Computed values

MgGa₂N₂ (#166) by strained cells' stresses (r2SCAN) → AMSET input longitudinal modulus 295 GPa
K₂NaTlF₆ (#225) by r2SCAN meta-GGA → distance to the convex hull 21 meV per atom, cohesive energy E_c 3.66 eV atom⁻¹, density 4.24 g/cm³, formation energy with SOC -2.634 eV atom⁻¹
Ga₂AlSb₃ (#119), p-type carriers by HSE06 + SOC → S (900 K, doping 1e+18 cm⁻³) 534 μV K⁻¹, S (900 K, doping 1e+19 cm⁻³) 366 μV K⁻¹, S (900 K, doping 1e+20 cm⁻³) 186 μV K⁻¹, S (900 K, doping 1e+21 cm⁻³) 74 μV K⁻¹
amorphous TiBiNbOx (Ti:Bi:Nb = 42:33:25) by r2SCAN+rVV10 (remark: a learned potential made the glass; this method failed its lab check; its conductivities tend to be low) → 100 K thermal conductivity by the Allen-Feldman (AF) method 0.374 W m-1 K-1, 150 K thermal conductivity by the Allen-Feldman (AF) method 0.531 W m-1 K-1, 200 K thermal conductivity by the Allen-Feldman (AF) method 0.646 W m-1 K-1, 250 K thermal conductivity by the Allen-Feldman (AF) method 0.729 W m-1 K-1, 400 K thermal conductivity by the Allen-Feldman (AF) method 0.864 W m-1 K-1, 500 K thermal conductivity by the Allen-Feldman (AF) method 0.906 W m-1 K-1
Cr₅Al₄Si (#123) by DFT (PBEsol) → transverse elastic wave velocity in the polycrystal 4.241 km/s, Debye temperature from elastic wave velocities 594.4 K
Sr₂Ni₂Rh (#71) by r2SCAN meta-GGA → magnitude of the Ni quadrupole coupling constant 11.1 MHz, maximum nickel nuclear quadrupole resonance (NQR) frequency 6.03 MHz, electric field gradient V_zz at Rh 3.49 ×10²¹ V/m², quadrupole asymmetry parameter for rhodium 0.50
TiMnCo₄ (#216), +3% biaxial strain in the (001) plane, other dimensions held by PBEsol+DMFT → largest long-lived d-shell local moment in the paramagnetic state 3.663 μ_B, largest instantaneous d-shell magnetic moment 3.798 μ_B
Mg₄Fe₈(PO₄)(SO₄)₇F₈ (#1) by r2SCAN+U → density 3.36 g/cm³, energy above the convex hull of competing phases 55 meV per atom
Ba₂ZnGe₂OS₆ (#113), electron carriers by HSE06 + SOC → maximum power factor per unit relaxation time (PF/τ) at 300 K 2.4 ×10¹⁰ W/(m K² s), maximum power factor per unit relaxation time (PF/τ) at 600 K 9.2 ×10¹⁰ W/(m K² s), maximum power factor per unit relaxation time (PF/τ) at 900 K 17 ×10¹⁰ W/(m K² s)
ScAgPtZn (#216) by DFT-LDA → lowest optical phonon frequency at Γ (imaginary shown as negative) 102.8 cm⁻¹
ScNiPdPt (#47) by r2SCAN meta-GGA → formation energy -0.81 eV atom⁻¹
C₂₄H₄₀O₆ (#2) by r2SCAN+rVV10 → conduction-band density-of-states effective mass 4.8 m₀, effective density of states in the conduction band at 300 K 2.6e+20 cm^-3, splitting between the lowest and second-lowest conduction bands 0.05 eV, m_h* 8.4 m₀, effective hole mass for density of states calculations 9.2 m₀, N_V (300 K) 7e+20 cm^-3